Simulation summary

Ba₂TbSbO₆ (space group Fm-3m, #225) by r2SCAN (remark: 4f moments left out) → total magnetic moment per atom 0.0 Bohr magnetons per atom
Cu-Zn-Ga compound Cu₅Zn₄Ga (space group P4/mmm, #123) by r2SCAN → total magnetic moment per atom 0.0 Bohr magnetons per atom
Th4Mn6Ge4C3 (space group Pmmm) by r2SCAN (remark: the magnetic order is undecided) → total magnetic moment per atom 0.0 Bohr magnetons per atom
potassium sodium molybdenum fluoride (K₂NaMoF₆) (space group Fm-3m, #225) by PBE → total magnetic moment per atom 0.0 Bohr magnetons per atom
uranium titanium oxide (U₂TiO₆) (space group C2/c, #15) by r2SCAN (remark: the magnetic order is undecided) → total magnetic moment per atom 0.4 Bohr magnetons per atom
Li-Sc-Sn compound LiScSn (space group P6₃/mmc, #194) by r2SCAN → total magnetic moment per atom 0.0 Bohr magnetons per atom
CaIr3GaGe (space group P-6m2) by r2SCAN → total magnetic moment per atom 0.0 Bohr magnetons per atom
RuMo2Se4 (space group P-1) by r2SCAN → total magnetic moment per atom 0.0 Bohr magnetons per atom
GeSF2 (space group Cmc21) by r2SCAN+D4 → total magnetic moment per atom 0.0 Bohr magnetons per atom
vanadium rhenium silicide (VRe₂Si₂) (space group I4/mmm, #139) by r2SCAN → total magnetic moment per atom 0.2 Bohr magnetons per atom
Mg₈Os₃SiH₁₈ (space group Pm-3m, #221) by r2SCAN → total magnetic moment per atom 0.0 Bohr magnetons per atom
Mn-Cu-Zn compound MnCuZn₂ (space group Fm-3m, #225) by r2SCAN → total magnetic moment per atom 0.9 Bohr magnetons per atom
Y-Pd-Al compound Y₂PdAl (space group Fm-3m, #225) by r2SCAN → total magnetic moment per atom 0.0 Bohr magnetons per atom
MgAlSb (space group I4/mmm) by LDA → total magnetic moment per atom 0.0 Bohr magnetons per atom
Mg-Zn-Ga compound Mg₂ZnGa (space group Fm-3m, #225) by r2SCAN → total magnetic moment per atom 0.0 Bohr magnetons per atom
tantalum technetium phosphide (TaTc₂P) (space group Fm-3m, #225) by PBE → total magnetic moment per atom 0.0 Bohr magnetons per atom